r2SCAN+D3(BJ)-ATM predicts that ordered Hf2.5Ti0.5In in C222 has an energy relative to the composition-weighted average of Ti3In and Hf3In in their I4/mmm forms of 16.14 meV per atom.